Computed values

Task: estimate the r²SCAN+U result for FeCr(PO4)2 (R3).
Answer: average Bader charge of Fe 2.04 e, average Bader charge of Cr 2.00 e, average Bader charge of P 3.90 e and average Bader charge of O -1.48 e

Q: What does r²SCAN+rVV10 give for DyZrSb (I4/mmm)?
A: The average Bader charge of Dy is 1.36 e, the average Bader charge of Zr is 0.57 e and the average Bader charge of Sb is -1.93 e.

Q: What does DFT-r2SCAN give for Zr3Ni8Pt (R3m)?
A: The average Bader charge of Zr is 1.60 e, the average Bader charge of Ni is -0.47 e and the average Bader charge of Pt is -1.03 e.

Task: estimate the DFT-r2SCAN result for SrAl2 (Imma).
Answer: average Bader charge of Sr 1.26 e and average Bader charge of Al -0.63 e